Computed values

compound & symmetry & case & experiment & theory & remark & result \\
\hline
β-tellurium dioxide & - & - & density 5.7514 g/cm³ (tellurite, 298 K, X-ray diffraction) & r2SCAN+D4 & - & theoretical density 5.73 g cm⁻³; E_compound − E_competing phases -59 meV/atom \\
SrBi2S4 & No. 166 & - & - & MS1 & - & directional harmonic mean hole mass ⟨1/mh*⟩⁻¹ 0.905 m_e \\
BiAl2S4 & No. 126 & - & - & DFT (r2SCAN) & - & magnitude of the S quadrupole coupling constant 6.65 MHz; highest S NQR frequency 3.37 MHz \\
Ag2InGaTe4 & No. 121 & - & - & r2SCAN+SOC & The undoped crystal's own electrons and holes change the coefficient by 10 μV/K or more up to 10¹⁸ per cm³ at 300 K, up to 10¹⁹ at 600 K and up to 10²⁰ at 900 K, and the second set's often at heavier doping and lower temperature too. Those values, of which some even have their sign reversed, hang on the gap, and on giving electrons and holes the same relaxation time. r2SCAN usually makes a gap too narrow. HSE06 gives these bands a gap of 0.43 eV & undoped conductivity σ divided by scattering time τ at 300 K 0.16 ×10¹⁸ per Ω m s; undoped conductivity σ divided by scattering time τ at 600 K 0.76 ×10¹⁸ per Ω m s; undoped conductivity σ divided by scattering time τ at 900 K 2.0 ×10¹⁸ per Ω m s \\
Ca2Ni4SiP3 & No. 99 & - & - & DFT (r2SCAN) & - & Ni 3d PDOS per atom integrated over occupied states 8.9; occupied Ni 3d band center relative to the Fermi level -2.29 eV; Si 3p PDOS per atom integrated over occupied states 3.3; occupied Si 3p band center relative to the Fermi level -3.71 eV; P 3p PDOS per atom integrated over occupied states 4.0; occupied P 3p band center relative to the Fermi level -4.65 eV \\
Na5Co3F12 & No. 189 & - & - & hybrid DFT (HSE06) & - & calculated bandgap energy 0.0 eV \\
WRh2Pt & No. 139 & - & - & DFT (r2SCAN) & - & W 5d PDOS per atom integrated over occupied states 4.7; occupied W 5d band center relative to the Fermi level -3.39 eV; Rh 4d PDOS per atom integrated over occupied states 8.2; occupied Rh 4d band center relative to the Fermi level -3.11 eV; Pt 5d PDOS per atom integrated over occupied states 8.8; occupied Pt 5d band center relative to the Fermi level -4.08 eV \\
BaInSn3 & No. 63 & - & - & DFT (r2SCAN) & - & CIELAB lightness 82; color coordinate a* 1; b* (CIELAB color) -3; chroma C* 3 \\
Ca3SnS4(110) slab & No. 123 & Ca3SnS4 termination above Ca3SnS4, from the bulk band edges & - & DFT (r2SCAN) & - & surface electron affinity (EA) 2.6 eV \\
V2SiMoC4 & P3m1 & -1% biaxial strain in the (0001) plane & - & DFT (PBEsol) & - & frequency of the lowest Γ-point optical mode (negative values denote imaginary frequencies) 71.19 cm-1 \\
V2Co2Pt & No. 127 & - & - & DFT (r2SCAN) & - & magnitude of the Co quadrupole coupling constant 53.8 MHz; highest Co NQR frequency 11.4 MHz \\
Zn7Ga3 & No. 12 & - & - & DFT (r2SCAN) & - & product of resistivity and electron mean free path along the least favourable axis 15.5 ×10⁻¹⁶ Ω m² \\
gallium tantalate (GaTaO4) & No. 33 & - & - & DFT (r2SCAN) & - & B/G 2.48; longitudinal sound velocity vL 6.35 km/s; sound velocity vT (shear mode) 3.25 km/s; mean sound velocity vm 3.64 km/s; Debye temperature (ΘD) 493 K; minimum lattice thermal conductivity 1.5 W/(m K) \\
cubic LiGa(111) on cubic gold(111) & - & - & - & r2SCAN+rVV10 & - & ideal work of separation (W_sep) 1.69 J/m2; minimum atom–atom distance between film and substrate 2.39 Å; CPD -1.99 eV \\
TlSbF4 & No. 14 & - & - & DFT (r2SCAN) & without LO-TO splitting & highest phonon wavenumber at q = 0 (without LO–TO splitting) 554 cm-1 \\
KGaSe2 & No. 122 & - & - & DD-r2SCANH & - & calculated bandgap energy 3.3 eV \\